SrCa11 [P4/mmm, no. 123] | DFT (r2SCAN) | G-modulus: 8.6 GPa | Young modulus: 22.1 GPa | Poisson ratio (ν): 0.29 | ρ: 1.65 g/cm³ | bulk modulus: 17.2 GPa | universal anisotropy: 3.3
LaRu2SiP [I4mm] | DFT (r2SCAN) | G-modulus: 89.4 GPa | Young modulus: 217 GPa | Poisson ratio (ν): 0.21 | ρ: 7.61 g/cm³ | bulk modulus: 114 GPa | universal anisotropy: 0.85